Computed values

Formula & Symmetry & Case & Method & Remark & Result \\
\hline
calcium magnesium rhodium oxide Ca$_2$MgRhO$_6$ & C2/m, no. 12 & - & DFT-r2SCAN & - & elastic constant (C11) 248 GPa; elastic constant (C12) 76.8 GPa; elastic constant (C13) 112 GPa; elastic constant (C22) 242 GPa; elastic constant (C23) 93.8 GPa; elastic constant (C33) 245 GPa \\
hafnium titanium platinum antimonide HfTi$_2$Pt$_4$Sb$_4$ & I$\bar{4}$2m, no. 121 & (101) surface, a half-occupied layer of Sb termination above Pt, from the bulk band edges & DFT-HSE06 & - & surface ionization energy 5.01 eV \\
magnesium beryllium zinc telluride MgBeZn$_2$Te$_4$ & R3m, no. 160 & -2.4% equibiaxial strain in (10$\bar{1}$0) & DFT-HSE06 & - & theoretical band gap 2.60 eV \\
Sr$_2$Si$_5$N$_8$ & Pmn2$_1$, no. 31 & - & DFT-r2SCAN & - & mean on site force constant (Sr) 99 N/m; mean on site force constant (Si) 578 N/m; mean on site force constant (N) 395 N/m \\
intermetallic La$_6$CoIr$_2$Pd & R3, no. 146 & Ir-193 Moessbauer spectrometry & DFT-r2SCAN & - & mean isomer shift against Ir metal 3.48 mm/s \\
orthorhombic RuSb$_2$(010)/tetragonal GeO$_2$(110) junction & - & - & r2SCAN+rVV10 & - & work of separation 0.59 J/m²; shortest distance across 2.09 Å; interface dipole -0.67 eV \\
Ta3TeS & Cmcm & - & vdW-DF3-opt2 & - & volume 20.9 Å³/atom \\
cesium iridium selenide CsIrSe$_2$ & P6$_3$/mmc, no. 194 & - & DFT-r2SCAN & - & lowest optical phonon at the zone centre (negative if imaginary) 31.81 cm⁻¹; mean electronic relative permittivity 9.134; long-wavelength refractive index (mean over directions) 3.022 \\
Ta(110) on Ti-ended Ti5Si3(0001) (Mn5Si3 structure) & - & - & r2SCAN+rVV10 & - & work of separation 3.73 J/m²; work of adhesion (at most twice the metal's surface energy) 3.73 J/m²; contact angle 72 degrees; spacing 1.24 Å \\
triclinic tungsten trioxide & - & - & DFT-r2SCAN & - & elastic constant (C24) 15.4 GPa; elastic constant (C25) 22.2 GPa; elastic constant (C26) 18.1 GPa; elastic constant (C34) 9.9 GPa; elastic constant (C35) 15.2 GPa; elastic constant (C36) 28.4 GPa \\
hafnium aluminum tin carbide Hf$_4$AlSnC$_2$ & P$\bar{6}$m2, no. 187 & - & PBEsol + SOC & - & electron phonon coupling lambda 0.25; three lowest branches share of lambda 20 %; superconducting temperature 0.00 K; superconducting temperature anisotropic 0.00 K; Sommerfeld coefficient with phonon enhancement 6.9 mJ/(K² mol of formula units); states of both spins at Fermi level 0.29 per eV per atom \\
PtSnF6 & C2/m & at 300 K & r2SCAN+rVV10 & - & lattice thermal conductivity (a) 1.3 W/(m K); lattice thermal conductivity (b) 3.6 W/(m K); lattice thermal conductivity (c) 2.9 W/(m K) \\
Sr$_6$CaSn(BO$_3$)$_6$ & R$\bar{3}$, no. 148 & - & DFT-r2SCAN & - & electrons per atom (filled shells, O 2p) 5.1; band centre from the valence band top (filled shells, O 2p) -2.30 eV \\
La6SbP2S3 & C2/m & - & r2SCAN+rVV10 & - & interband ε2 (0.5 eV) 15; interband ε2 (0.75 eV) 4.0; interband ε2 (1 eV) 1.7; interband ε2 (1.25 eV) 0.95; interband ε2 (1.5 eV) 0.74; interband ε2 (2 eV) 2.4 \\
Rb$_3$ScAl$_2$Sb$_3$H$_3$ & R3, no. 146 & - & DFT-PBEsol & - & static dielectric constant 10.6 \\
intermetallic Ti$_3$Rh$_2$IrGa$_3$ & P$\bar{6}$2m, no. 189 & - & DFT-r2SCAN & - & shear modulus 77.6 GPa; Young's modulus 204 GPa; Poisson ratio 0.32; density 9.30 g/cm³; hydrostatic bulk modulus 182 GPa; universal anisotropy index 0.11 \\
β-silicon nitride & - & magnesium substituting for silicon & DD-RSH-CAM & further charges may be stable & emission width at 300 K (electron capture at charge -1) 0.74 eV \\
(C$_6$H$_8$N$_4$)Cl$_2$ & C2/m, no. 12 & - & r2SCAN+rVV10 & - & mean Bader basin volume (C) 9.6 Å³; mean Bader basin volume (H) 4.0 Å³; mean Bader basin volume (N) 14.0 Å³; mean Bader basin volume (Cl) 35.5 Å³ \\
Tl2UO2F4 & C2/m & - & DFT-r2SCAN & - & r2SCAN gap without the coupling 2.37 eV \\
intermetallic V$_5$Fe & Cmmm, no. 65 & - & DFT-r2SCAN & - & site moments (Fe) -1.19 μB \\
Li2FePuO6 & R3 & - & r2SCAN+U & - & electrons per atom (filled shells, O 2p) 4.7; band centre from the valence band top (filled shells, O 2p) -2.36 eV \\
Cs2PaBr6 & Fm-3m & - & r2SCAN+rVV10 & - & distance to the next valence band of its spin 2.37 eV; distance to the valence top of the other spin 2.39 eV \\
HfZr2Se6 & P-3m1 & - & DFT-HSE06 & - & theoretical band gap 1.00 eV \\
Hf$_4$SiC$_2$As & P$\bar{6}$m2, no. 187 & - & DFT-r2SCAN & - & elastic constant (C11) 295 GPa; elastic constant (C12) 84.4 GPa; elastic constant (C13) 124 GPa; elastic constant (C33) 319 GPa; elastic constant (C44) 139 GPa \\